Computed values

crystal & symmetry & method & result \\
\hline
cubic In₇Sr₁₁ & Fm3̄m & r2SCAN & distance to the convex hull 11 meV per atom; cohesive energy of the solid 2.49 eV atom⁻¹; Fermi-level density of states 0.36 per eV per atom; unenhanced Sommerfeld coefficient γ 15.5 mJ/(mol K²); mass density 4.15 g/cc \\
cubic InAuMg & F4̄3m & r2SCAN, harmonic, at constant volume & C_v (r2SCAN, harmonic, T = 298 K) 72.0 J/(mol K) \\
Pt4Ag & R-3m & r2SCAN & distance to the convex hull 24 meV per atom; cohesive energy of the solid 5.13 eV atom⁻¹; Fermi-level density of states 1.24 per eV per atom; unenhanced Sommerfeld coefficient γ 14.60 mJ/(mol K²); mass density 18.94 g/cc; DFT+SOC formation energy -0.010 eV atom⁻¹ \\
orthorhombic RhRu₅Sc₆ & Immm & r2SCAN & distance to the convex hull 0.0 meV per atom; cohesive energy of the solid 5.75 eV atom⁻¹; Fermi-level density of states 0.58 per eV per atom; unenhanced Sommerfeld coefficient γ 16.3 mJ/(mol K²); mass density 7.45 g/cc \\